Simulation summary

## FeGeOTe [P212121]
r2SCAN results
total magnetic moment: 0.00 μB/formula unit

## LiCrGe2O6 [R3]
r2SCAN results
total magnetization per formula unit: 0.00 Bohr magnetons

## Tc-Mn-Ir compound TcMn$_{6}$Ir$_{6}$ [Cmcm, orthorhombic]
r2SCAN results
net moment: 0.00 μB/formula unit

## Ca2CuGe [P21/m]
r2SCAN results
net moment per formula unit: 0.22 μB

## CuVOTe [P4/nmm]
MS2 results
remark: another spin order may be lower
total magnetic moment per formula unit: 2.04 μB

## Pb$_{5}$Hf$_{2}$Ti$_{3}$O$_{15}$ (lead hafnium titanium oxide) [Pmm2, orthorhombic]
r2SCAN results
total magnetic moment per formula unit: 0.00 μB

## Cs$_{2}$P$_{2}$S$_{6}$ [Immm, orthorhombic]
r2SCAN+rVV10 results
net magnetic moment: 0.00 μB/formula unit

## Zr-Cu-Zn compound Zr$_{2}$CuZn$_{2}$ [C2/m, monoclinic]
r2SCAN results
total magnetization per formula unit: 0.54 Bohr magnetons

## Pt2Co5NiGe4 [Fmm2]
PBEsol results
remark: another spin order may be lower
net magnetic moment: 4.02 μB per formula unit

## U-Pd-In compound UPdIn [P$\bar{6}$2m, hexagonal]
PBEsol results
remark: other calculations of this phase find no net moment
total magnetic moment per formula unit: 2.32 μB

## Mg$_{15}$Zn$_{8}$GeSe$_{16}$S$_{8}$ [P1, triclinic]
r2SCANh results
magnetic moment per formula unit: 0.00 μB

## CdI2-type ZrS$_{2}$
PBE results
magnetic moment per formula unit: 0.00 μB

## EuYb$_{2}$SbBr$_{3}$ [P4/mmm, tetragonal]
r2SCAN+rVV10 results
total magnetic moment: 7.0 μB/formula unit

## NbBS [R-3m]
r2SCAN results
magnetic moment: 0.00 μB per formula unit

## NaCrZr$_{2}$F$_{11}$ (sodium chromium zirconium fluoride) [C2/m, monoclinic]
r2SCAN+U results
net magnetic moment: 0.00 μB/formula unit

## AuBe5-type ZrNi5 [F-43m]
PBE0 results
total spin moment: 2.00 μB/formula unit